DFT results

MACE-MPA-0 (machine-learned potential) run on Ti5MoRu4 in P4/mmm finished: unit cell volume (Z = 1) = 148.2 Å³, volume per atom = 14.82 Å³
PBE+D3(BJ) run on Ti4S7Se in Pm finished: unit cell volume = 225.4 Å³, number of formula units Z = 1
r²SCAN run on LaCd3P3 in P63/mmc finished: unit cell volume = 341.5 Å³, number of atoms in the cell = 14
optB88-vdW run on Cu9Zn2Ge in P4/mmm finished: volume of the unit cell (Z = 1) = 151.1 Å³, volume per atom = 12.59 Å³
GGA-PBEsol run on Cu5Ta3 in P-6m2 finished: unit cell volume (Z = 1) = 115.3 Å³
rev-vdW-DF2 run on AtCl3 in Cmc21 finished: unit cell volume = 494.7 Å³, number of formula units Z = 4
DFT-LDA run on Ir2CuZn3 in Cmmm finished: volume of the unit cell = 152.8 Å³, number of formula units Z = 2, volume per atom = 12.74 Å³
GGA-PBEsol run on ordered In0.5Ga0.5N in P3m1 finished: unit cell volume = 53.59 Å³, number of atoms in the cell = 4
GGA-PBE run on vacancy-ordered double perovskite Rb2PdCl6 in Fm-3m finished: volume of the conventional unit cell (Z = 4) = 1062 Å³
r²SCAN run on Li2NiO3 in C2/m finished: unit cell volume (24 atoms) = 188.9 Å³
r²SCAN+rVV10 run on RhGa3P2 in Cm finished: unit-cell volume = 2813 Å³, number of atoms in the cell = 156
r²SCAN run on TaRu3 in P63/mmc finished: unit-cell volume (Z = 2) = 116.2 Å³, volume per atom = 14.53 Å³